crystal & space group & system & functional & remark & Seebeck coefficient at 900 K (doping 1e+18 per cm³) [μV/K] & Seebeck coefficient at 900 K (doping 1e+19 per cm³) [μV/K] & Seebeck coefficient at 900 K (doping 1e+20 per cm³) [μV/K] & Seebeck coefficient at 900 K (doping 1e+21 per cm³) [μV/K] \\
\hline
Ag1 Ge1 O5 Sb1 & C2/c, #15 & holes & HSE06 with spin–orbit coupling & The holes are so heavy that they may hop rather than move in bands, which the calculation assumes & 863 & 665 & 466 & 269 \\
olivine-type Mg2SiS4 & Pnma & holes & HSE06 with spin–orbit coupling & - & 704 & 506 & 314 & 158 \\